Computed values

| Crystal | Space group | Functional | Average DOS within approximately ±0.2 eV of the Fermi level [states/eV per atom] | Highest spin moment of any atom [Bohr magnetons] | Maximum magnitude of the site-projected orbital moment [Bohr magnetons] | measured |
|---|---|---|---|---|---|---|
| FeGe2 | I4/mcm | PBEsol+SOC | 0.500 | 1.331 | 0.022 | ordered moment = 1 μB (for Fe, 4.2 K, approximate) |